Computed values

We ran HSE on Ca3GaO in Pm-3m, cubic and found that its unit-cell volume is 110.0 Å³, its number of atoms in the cell is 5 and its volume per atom is 22.01 Å³.
We ran GGA-PBE on CoFeMnPd in Amm2, orthorhombic and found that its unit-cell volume (16 atoms) is 213.0 Å³ and its volume per atom is 13.31 Å³.
When CsI8Pb2V in P-1, triclinic is calculated with r2SCAN+U+rVV10, the unit-cell volume is 496.0 Å³ and the number of atoms in the cell is 12.
When wurtzite zinc selenide is calculated with r²SCAN, the unit-cell volume is 91.04 Å³, the number of formula units Z is 2 and the volume per atom is 22.76 Å³.
We ran r²SCAN on Ni5P3Y in Cmcm, orthorhombic and found that its unit-cell volume is 463.0 Å³ and its number of formula units Z is 4.
When Cd7Mg7SnTe28Zn13 in C2, monoclinic is calculated with HSEsol, the unit-cell volume is 3482 Å³ and the number of atoms in the cell is 112.
We ran GGA-PBEsol on Ba2F6Sn in Immm, orthorhombic and found that its unit-cell volume is 327.9 Å³ and its number of atoms in the cell is 18.
When Al2Hf3Nb in P-3m1, trigonal is calculated with MACE-MPA-0 (machine-learned potential), the unit-cell volume (6 atoms) is 113.3 Å³.